DFT results

r²SCAN + spin-orbit coupling run on TiTa2Mn3 in P4/mmm finished: local orbital moment on Ti for spin quantisation along the c axis = -0.007 Bohr magnetons, local orbital moment on Ta for spin quantisation along the c axis = -0.015 Bohr magnetons, orbital moment μ_L of Ta for spins parallel to the a axis = -0.014 Bohr magnetons
r²SCAN + spin-orbit coupling run on Mg2Co2Sn in P4/mbm finished: local orbital moment on Co for spin quantisation along the c axis = 0.079 Bohr magnetons, orbital moment μ_L of Co for spins parallel to the a axis = 0.076 Bohr magnetons
r²SCAN + spin-orbit coupling run on Sr2YCu2CrO8 in P4/mmm finished: local orbital moment on Cu for spin quantisation along the c axis = 0.061 Bohr magnetons, local orbital moment on Cr for spin quantisation along the c axis = -0.025 Bohr magnetons, orbital moment μ_L of Cu for spins parallel to the a axis = 0.020 Bohr magnetons, orbital moment μ_L of Cr for spins parallel to the a axis = -0.018 Bohr magnetons
r²SCAN + spin-orbit coupling run on NaCrVCl6 in P-31c finished: local orbital moment on V for spin quantisation along the c axis = -0.026 Bohr magnetons, μ_orb of V (spins ∥ [1 −1 0]) = -0.025 Bohr magnetons
r²SCAN + spin-orbit coupling run on LaMn2Al2C in P4/mmm finished: local orbital moment on C for spin quantisation along the c axis = -0.003 Bohr magnetons, orbital moment μ_L of C for spins parallel to the a axis = 0.000 Bohr magnetons
r²SCAN + spin-orbit coupling run on FeCoPd4 in P4/mmm finished: local orbital moment on Co for spin quantisation along the c axis = 0.105 Bohr magnetons, orbital moment μ_L of Co for spins parallel to the a axis = 0.074 Bohr magnetons
r²SCAN + spin-orbit coupling run on TaNb2VSe8 in R3m finished: local orbital moment on Ta for spin quantisation along the c axis = -0.028 Bohr magnetons, local orbital moment on V for spin quantisation along the c axis = -0.011 Bohr magnetons, orbital moment μ_L of V for spins parallel to the a axis = -0.003 Bohr magnetons
r²SCAN + spin-orbit coupling run on VCo2Cu in Fm-3m finished: local orbital moment on Co for spin quantisation along the c axis = 0.051 Bohr magnetons, orbital moment μ_L of Co for spins parallel to the a axis = 0.053 Bohr magnetons
r²SCAN + spin-orbit coupling run on MgFeP in P4/nmm finished: local orbital moment on Fe for spin quantisation along the c axis = 0.049 Bohr magnetons, orbital moment μ_L of Fe for spins parallel to the a axis = 0.042 Bohr magnetons
r²SCAN + spin-orbit coupling run on AgCu2MnS4 in I-42m finished: orbital moment μ_L of S for spins parallel to the a axis = -0.002 Bohr magnetons
r²SCAN + spin-orbit coupling run on CrV2Te6 in C2/m finished: orbital moment of V with magnetisation in the [0.53 0 1] direction = -0.024 Bohr magnetons
r²SCAN + spin-orbit coupling run on Ti2Co3Ni3 in Pmmm finished: orbital moment μ_L of Ti for spins parallel to the a axis = -0.004 Bohr magnetons, local orbital moment on Ti for spin quantisation along the c axis = -0.009 Bohr magnetons
r²SCAN + spin-orbit coupling run on VOF in P21/c finished: orbital moment μ_L of V for b-axis magnetisation = -0.030 Bohr magnetons
r²SCAN + spin-orbit coupling run on Co5Al in C2/m finished: orbital moment μ_L of Al for b-axis magnetisation = -0.004 Bohr magnetons, orbital moment of Al with magnetisation in the [−0.06 0 1] direction = -0.002 Bohr magnetons
r²SCAN + spin-orbit coupling run on Co2HfIn in P4/mmm finished: local orbital moment on Co for spin quantisation along the c axis = 0.057 Bohr magnetons, orbital moment μ_L of Co for spins parallel to the a axis = 0.065 Bohr magnetons
r²SCAN + spin-orbit coupling run on BaCrN3 in Cmcm finished: orbital moment μ_L of Cr for b-axis magnetisation = -0.008 Bohr magnetons, orbital moment μ_L of Cr for spins parallel to the a axis = -0.014 Bohr magnetons
r²SCAN + spin-orbit coupling run on Tl2Cr3S6 in C2/m finished: orbital moment μ_L of Tl for spins parallel to the a axis = 0.003 Bohr magnetons
r²SCAN + spin-orbit coupling run on NbFeNi2 in P4/mmm finished: local orbital moment on Nb for spin quantisation along the c axis = -0.016 Bohr magnetons, local orbital moment on Fe for spin quantisation along the c axis = 0.044 Bohr magnetons, local orbital moment on Ni for spin quantisation along the c axis = 0.006 Bohr magnetons, orbital moment μ_L of Nb for spins parallel to the a axis = -0.007 Bohr magnetons, orbital moment μ_L of Ni for spins parallel to the a axis = 0.005 Bohr magnetons
r²SCAN + spin-orbit coupling run on Fe6Ga2C in P4/mmm finished: orbital moment μ_L of C for spins parallel to the a axis = -0.001 Bohr magnetons
r²SCAN + spin-orbit coupling run on Ti2MnFe3 in R-3m finished: local orbital moment on Ti for spin quantisation along the c axis = -0.012 Bohr magnetons
r²SCAN + spin-orbit coupling run on Y2HfCo2 in Immm finished: orbital moment μ_L of Y for b-axis magnetisation = -0.001 Bohr magnetons, orbital moment μ_L of Co for b-axis magnetisation = 0.037 Bohr magnetons
r²SCAN + spin-orbit coupling run on monoclinic MnV2O6 finished: orbital moment μ_L of V for b-axis magnetisation = -0.002 Bohr magnetons
r²SCAN + spin-orbit coupling run on MnCoIrSn in F-43m finished: orbital moment μ_L of Mn for spins parallel to the a axis = 0.040 Bohr magnetons, orbital moment μ_L of Co for spins parallel to the a axis = 0.024 Bohr magnetons, orbital moment μ_L of Ir for spins parallel to the a axis = -0.035 Bohr magnetons
r²SCAN + spin-orbit coupling run on Sc3Mn3Ge2Si in P-62m finished: local orbital moment on Sc for spin quantisation along the c axis = -0.001 Bohr magnetons
r²SCAN + spin-orbit coupling run on Y2Co2Zn3 in C2/m finished: orbital moment μ_L of Co for b-axis magnetisation = 0.066 Bohr magnetons
r²SCAN + spin-orbit coupling run on FeWN2 in P63/mmc finished: local orbital moment on Fe for spin quantisation along the c axis = 0.087 Bohr magnetons, orbital moment μ_L of Fe for spins parallel to the a axis = 0.054 Bohr magnetons
r²SCAN + spin-orbit coupling run on Na4LiVCl8 in Cmmm finished: orbital moment μ_L of V for spins parallel to the a axis = -0.037 Bohr magnetons, local orbital moment on V for spin quantisation along the c axis = -0.038 Bohr magnetons
r²SCAN + spin-orbit coupling run on Y2Mg2Fe in I4/mmm finished: local orbital moment on Fe for spin quantisation along the c axis = 0.038 Bohr magnetons, orbital moment μ_L of Y for spins parallel to the a axis = -0.002 Bohr magnetons, orbital moment μ_L of Fe for spins parallel to the a axis = 0.058 Bohr magnetons
r²SCAN + spin-orbit coupling run on Ba2NiCoN2 in Pmmm finished: local orbital moment on Ni for spin quantisation along the c axis = 0.003 Bohr magnetons, local orbital moment on Co for spin quantisation along the c axis = 0.079 Bohr magnetons, orbital moment μ_L of Ni for b-axis magnetisation = 0.003 Bohr magnetons, orbital moment μ_L of Co for b-axis magnetisation = 0.069 Bohr magnetons
r²SCAN + spin-orbit coupling run on Hf3FeIr2 in Cmmm finished: local orbital moment on Fe for spin quantisation along the c axis = 0.040 Bohr magnetons, orbital moment μ_L of Fe for b-axis magnetisation = 0.030 Bohr magnetons
r²SCAN + spin-orbit coupling run on MoMnAlC in P-3m1 finished: local orbital moment on Mo for spin quantisation along the c axis = -0.001 Bohr magnetons, orbital moment μ_L of Mo for spins parallel to the a axis = 0.002 Bohr magnetons
r²SCAN + spin-orbit coupling run on YCrO3 in R-3c finished: local orbital moment on Cr for spin quantisation along the c axis = -0.025 Bohr magnetons, orbital moment μ_L of Cr for spins parallel to the a axis = -0.022 Bohr magnetons